DFT results

Within r²SCAN+U, V3Mo(PO4)6 (P1) is found to have a hole eff. mass (7° from [110]) of 6.0 m_0, a hole eff. mass (9° from [1−1−1]) of 14 m_0 and an effective mass of holes at 18° to the ab-plane normal of 20 m_0.
UAl2 (Fd-3m) was studied in HISS, where its magnetic moment per atom equals 1.06 Bohr magnetons per atom.
Within r²SCAN, Fe3Co2Ir4 (C2/m) is found to have a density of states at the Fermi energy including spin-orbit interaction of 0.75 per eV per atom and a binding energy per atom relative to free atoms (SOC included) of 5.45 eV/atom.
Hf4Nb2Sn3C3 (C2/c) was studied in r²SCAN, where its ρλ along the worst axis equals 33.9 ×10⁻¹⁶ Ω m².
The (010) surface of Sc5Sb4Te (Immm) (ending in Sc5Sb4Te over Sc5Sb4Te) was studied in r²SCAN+rVV10, where its electron work function equals 3.93 eV.
A F_Se center in ordered AgInSe0.5S1.5 (C2) (growth conditions most conducive to defect formation) was studied in r²SCAN+rVV10 with HSE06 band edges, where its E_form at the VBM (q = +1) equals 0.41 eV, its E_form at the VBM (q = 0) equals 1.73 eV and its E_form at the VBM (q = -1) equals 3.06 eV.
Within MACE-MPA-0 (machine-learned potential), Y3As2Bi (P-3m1) (P3m1 order with 17% unlike pairs) is found to have a volume of 27.0 Å3/atom.
CaCu2Zn2B (P4/mmm) was studied in AM05, where its volume equals 14.6 Å3/atom.
Within r²SCAN, ZrPN3 (C2/c) is found to have a hole band mass in a direction inclined at 17° to [001] of 0.74 m_0, a m*_h,b of 1.7 m_0 and a hole effective mass at 17° from the normal to the bc plane of 4.7 m_0.
Within r²SCAN+U, the (10-12) surface of AlCr7O12 (P3) is found to have an E_surf of 1.74 J/m2.
FrHgPuSe3 (Cmcm) was studied in HSE06, where its theoretical E_gap equals 1.73 eV.
Mg2NiAg (P4/mmm) was studied in r²SCAN, where its average Mg Bader charge equals 1.55 e, its average Ni Bader charge equals -1.85 e and its average Ag Bader charge equals -1.26 e.
Within r²SCAN+U shifted to the HSE06 gap, Li6CoBr8 (Fm-3m) is found to have a static index of refraction (electronic only) of 1.83, a high-frequency relative permittivity of 3.34, a n at 589 nm of 1.86, an Abbe coefficient of 35, a photon energy at which the direct absorption coefficient reaches 1 μm⁻¹ of 4.22 eV and a theoretical offset of the absorption onset above the band gap of 0.39 eV.
NaYO2 (R-3m) was studied in r²SCAN + SOC, where its r2SCAN E_g w/ SOC equals 5.14 eV.
Th2Ni4ZnSi3 (P-4m2) was studied in r²SCAN, where its N_6d(E_F) of Th in states/(eV·Th atom) equals 0.75, its N_5f(E_F) of Th in states/(eV·Th atom) equals 0.19, its N_3d(E_F) of Ni in states/(eV·Ni atom) equals 0.57, its N_3d(E_F) of Zn in states/(eV·Zn atom) equals 0.018 and its N_3p(E_F) of Si in states/(eV·Si atom) equals 0.44.
Within r²SCAN+rVV10, La5Sn2P2 (Cmce) is found to have a color coordinate L* of 69, an a* (CIELAB colour) of 2, a CIE 1976 b* coordinate of -3 and a CIE 1976 a,b chroma of 4.
cubanite (CuFe2S3) (Pnma) was studied in r²SCAN, where its copper electric field gradient (V_zz) equals 1.62 ×10²¹ V/m², its Cu quadrupolar asymmetry parameter η_Q equals 0.80, its absolute value of eQV_zz/h at the copper nucleus equals 8.60 MHz, its frequency of the uppermost Cu NQR line equals 4.74 MHz, its iron electric field gradient (V_zz) equals 5.96 ×10²¹ V/m² and its Fe quadrupolar asymmetry parameter η_Q equals 0.26.
Ni5O6 (C2/m) was studied in PBEsol+DMFT at 600 K, where its magnetic-ion share of the DMFT DOS at the gap edge where that share is smaller (0 if gapless or if a wide band sets the gap) equals 40 %.
Sr2H3Cl (P-3m1) was studied in r²SCAN, where its electron mass m* in the basal (ab) plane equals 0.67 m_0 and its electron effective mass along c equals 0.45 m_0.
PtIrBr7 (P-1) was studied in r²SCAN+rVV10, where its E_form equals -0.30 eV/atom.
Au7GaAl2 (C2/c) was studied in r²SCAN, where its electron occupation of the 5d subshell per gold atom equals 9.7, its DOS-weighted average of E − E_F over occupied Au 5d states equals -5.03 eV, its electron occupation of the 4s subshell per gallium atom equals 1.3, its DOS-weighted average of E − E_F over occupied Ga 4s states equals -7.27 eV, its electron occupation of the 4p subshell per gallium atom equals 2.5 and its DOS-weighted average of E − E_F over occupied Ga 4p states equals -4.39 eV.
VSe5 (Cmcm) (at T = 600 K) was studied in r²SCAN+rVV10, where its ω at 50% κ_ph accumulation (100 nm grains) equals 58 cm⁻¹ and its ω at 90% κ_ph accumulation (100 nm grains) equals 122 cm⁻¹.
Within r²SCAN, recoil-free γ-ray resonance absorption by tin-119 in CeAuSn (P6_3/mmc) is found to have a Sn Mössbauer shift δ (w.r.t. CaSnO3 or SnO2) of 1.72 mm/s, a quadrupole splitting ΔE_Q of Sn of 0.51 mm/s, a tin electric field gradient (V_zz) of -6.16 ×10²¹ V/m² and a Sn quadrupolar asymmetry parameter η_Q of 0.00.
La3CrSe6 (Pnnm) was studied in r²SCAN+rVV10, where its μ_0M_s equals 0.14 T.
Within r²SCAN, K3ScCl6 (R-3) is found to have a lowest ω_opt(Γ) (< 0 if imaginary) of 55.81 cm⁻¹.
Within r²SCAN, CaPd3In5 (Cmcm) is found to have an E_form of -0.46 eV/atom.
Within optPBE-vdW, Co3GeTe4 (I-42m) (spins ferromagnetic) is found to have a DOS within ~0.4 eV of E_F of 1.070 states/eV per atom, a spin polarisation near the Fermi level of -46.33 % and a largest on-site spin moment of 1.556 μB.
A Si_Al center (next to 4 Al, 2 Mo and 6 Ti) in Ti4MoAl3 (Cm) (on 1 of 15 sublattice sites) was studied in r²SCAN, where its DOS within ~0.4 eV of E_F equals 0.770 states/eV per atom.
Within r²SCAN+rVV10, a-IZO (In:Zn = 64:36) (remark: a learned potential made the glass) is found to have a constant-volume specific heat (harmonic approximation, 100 K) of 0.184 J/(g K), a constant-volume specific heat (harmonic approximation, 150 K) of 0.263 J/(g K), a constant-volume specific heat (harmonic approximation, 200 K) of 0.323 J/(g K), a constant-volume specific heat (harmonic approximation, 250 K) of 0.365 J/(g K), a constant-volume specific heat (harmonic approximation, 300 K) of 0.394 J/(g K) and a constant-volume specific heat (harmonic approximation, 400 K) of 0.430 J/(g K).
CaTiIrO6 (P-31c) was studied in r²SCAN, where its hull distance equals 39 meV atom⁻¹, its cohesive energy per atom equals 5.63 eV/atom, its calculated density equals 5.49 g/cm^3 and its SOC-corrected formation energy equals -2.205 eV/atom.
A Mg_La center in Ba2LaTaO6 (P2_1/c) was studied in r²SCAN with HSE06 band edges, where its acceptor level (0/-) above E_v equals 0.98 eV and its acceptor level (0/-) below E_c equals 4.11 eV.
Ca2Ni9Ga (Cmmm) was studied in r²SCAN, where its ρλ along the worst axis equals 16.0 ×10⁻¹⁶ Ω m² and its spin polarization of the current equals 24 %.